crystal & symmetry & system & measured & theory & remark & result \\
\hline
Al₂SbAs & P4̄m2 & O-for-As substitution (OAs), under the most favorable growth conditions for the defect & - & r2SCAN+rVV10 with HSE06 band edges & further charges may be stable & defect formation enthalpy with the Fermi energy at midgap 3.13 eV \\
alpha-quartz silica & - & B-for-Si substitution paired with a B-for-Si substitution (BSi–BSi) & - & PBE0 & the host may rearrange around B_Si–B_Si(0) & (0/−1) CTL above the VBM 3.62 eV \\
Al₄NAs₃ & Amm2 & +3% (010) biaxial strain & - & GFN1-xTB (tight binding) & doubtful: it relaxed to a cell whose proportions differ from the given one's by over 8% & E_strain 8.491 meV/atom; mean biaxial stress (tension positive) 2.281 GPa \\
Cu3AsTe4 & P-43m & at 0.5 GPa & - & DFT (LDA) & - & lowest zone-center optical phonon frequency (negative if imaginary) 42.04 cm^-1 \\
Mn₂AlHfSiN₅ & P2₁ & - & - & DFT (r2SCAN) & - & bulk modulus B_0 169 GPa \\
quadruple perovskite TmCu3Fe4O12 & Im-3 & - & - & r2SCAN+U & 4f levels left out & E_hull 61 meV/atom; volumetric mass density 6.48 g/cc; total magnetic moment without the 4f contribution 0.00 μB per formula unit \\
Ti₂Pd₃Cu₂ & C2/m & - & - & DFT (r2SCAN) & - & average interband contribution to Im(ε) in the 800–2500 nm range 36 \\
La3Ni4Ge2 & C2/m & - & - & DFT (r2SCAN) & - & V/N 20.5 Å³ per atom \\
NaAg₂CrCl₆ & P2₁/c & - & - & r2SCAN+U & - & average Bader volume of Na 9.1 Å3; average Bader volume of Ag 20.2 Å3; average Bader volume of Cr 9.2 Å3; average Bader volume of Cl 26.6 Å3 \\
SrMgAu₂Sn₂ & P3̄m1 & - & - & DFT (r2SCAN) & - & V/N 24.1 Å³ per atom \\
PtSn2 on CdZnTe2(001) & - & - & - & DFT (r2SCAN) & - & interfacial energy γ 0.40 J/m² \\
Sr₂Ru₇O₁₈ & P1̄ & - & - & DFT (r2SCAN) & - & main component V_zz of the EFG tensor at Sr 4.50 ×10²¹ V/m²; quadrupole asymmetry parameter for strontium 0.99; absolute value of the nuclear quadrupole coupling constant of strontium 33.2 MHz; highest Sr NQR frequency 5.06 MHz \\
Sr4Bi2O & I4mm & - & - & r2SCAN+rVV10 and r2SCAN & - & mean LO phonon frequency ω_LO 20 meV \\
La₄Ru₂Zn & R3̄m & - & - & DFT (r2SCAN) & - & density of states at the Fermi level 0.74 per eV per atom \\
CaLaMg₂Au₄ & R3̄m & - & - & DFT (r2SCAN) & - & main component V_zz of the EFG tensor at Ca -1.24 ×10²¹ V/m²; quadrupole asymmetry parameter for calcium 0.00; absolute value of the nuclear quadrupole coupling constant of calcium 1.22 MHz; highest Ca NQR frequency 0.262 MHz; main component V_zz of the EFG tensor at La -6.98 ×10²¹ V/m²; quadrupole asymmetry parameter for lanthanum 0.00 \\
Nb₄CoIr₃ & I4/mmm & - & - & hybrid DFT (HSE06) & - & E_f -0.40 eV atom⁻¹ \\
TmCo₂B₂C & I4/mmm & - & - & DFT (r2SCAN) & - & absorption cross section per particle volume (C_abs/V) for a small sphere immersed in water, 400 to 700 nm 17 μm²/μm³; absorption cross section per particle volume (C_abs/V) for a small sphere immersed in water, 700 to 1350 nm 4.6 μm²/μm³ \\
Sr2SiS4 & P21/m & - & - & DFT (r2SCAN) & - & electron effective mass m_e* at 7° from the (001) normal 0.58 m0; m_e*[010] 1.0 m0; electron effective mass in a direction tilted 7 degrees from the a axis 1.6 m0 \\
ScSb₃S₆ & P2₁/m & - & - & r2SCAN+rVV10 shifted to the HSE06 gap & - & calculated energy difference ΔE (absorption onset minus band gap) 0.49 eV; threshold energy for direct absorption of 10 per micrometer 2.53 eV; optical absorption coefficient for vertical transitions at a wavelength of 589 nm 2.6 per μm; η_max of an ideal 0.5 μm thick solar cell (direct transitions only) 23.2 % \\
Nd₃AlTe₆ & Cmc2₁ & - & - & HSE06+D3 & - & volumetric mass density 6.28 g/cc; formation energy with respect to competing phases 52 meV/atom \\
YHf2Sn & Cmcm & - & - & DFT (r2SCAN) & - & nearest-neighbour Hf–Hf distance 3.04 Å; NN Hf–Sn separation 3.14 Å; NN Y–Sn separation 3.16 Å \\
YBS₃O₁₂ & C2/c & vacancy on the O sublattice (VO), Wyckoff site 8f, x = 0.15, y = 0.15, z = 0.32, optimal growth conditions for forming this defect & - & r2SCAN with HSE06 band edges & further charges may be stable & E_f(q = +2, E_F = E_VBM) -2.28 eV; E_f(q = +1, E_F = E_VBM) -0.59 eV; E_f(q = 0, E_F = E_VBM) 1.10 eV \\
amorphous Si₀.₇₁La₀.₁₉Sr₀.₁O₁.₈₁ & - & - & - & r2SCAN+rVV10 & a learned potential made the glass; this method failed its lab check; its conductivities tend to be low & harmonic (Allen-Feldman) thermal conductivity at 600 K 0.813 W/m-K \\
Tb₂SnS₅ & Pbam & - & - & DFT (r2SCAN) & - & NN Sn–S separation 2.56 Å; NN Tb–S separation 2.74 Å \\
Hf3Pt2Se10 & C2/m & sheet, 2 layers & - & r2SCAN+D3(BJ) & - & surface electron affinity 4.80 eV \\
BeGaAlSe₄ & I4̄ & -0.8% (001) biaxial strain & - & B3LYP+SOC & - & lowest zone-center optical phonon frequency (negative if imaginary) 98.53 cm^-1 \\
sodium metaborate & Cmc2₁ & - & - & DFT (r2SCAN) & without LO-TO splitting & maximum zone-center phonon frequency (no LO-TO splitting) 1466 cm^-1 \\
HgZnS₂ & R3m & - & - & hybrid DFT (HSE06) & - & magnetic moment per atom 0.00 μB/atom \\
SrPd₄P₂ & P4₂/mnm & - & - & DFT (r2SCAN) & - & r.m.s. band velocity at the Fermi level 0.44 ×10⁶ m/s; Allen–Dynes logarithmically averaged phonon energy 13 meV; ħω̄_2 18 meV; λ⟨ω²⟩ 150 meV²; phonon energy ħω where cumulative λ(ω) reaches λ/2 13 meV; highest phonon energy ħω_max 42 meV \\
SrNiGe & Pnma & - & - & DFT (r2SCAN) & - & E_f -0.55 eV atom⁻¹ \\
galena (lead sulfide) & - & (100)-oriented surface & PbS (Fm-3m): surface ionisation energy 5 eV (photoemission threshold), surface electron affinity 4.6 eV (300 K) & HSE06, as a correction to r2SCAN+rVV10 & - & HSE06 depth of the valence band maximum below the vacuum level 4.18 eV; EA (HSE06, most stable surface) 3.54 eV \\
SrCa₇Mn₇TiO₂₄ & R3m & - & - & r2SCAN+U & - & CBM effective mass 0.42 m0 \\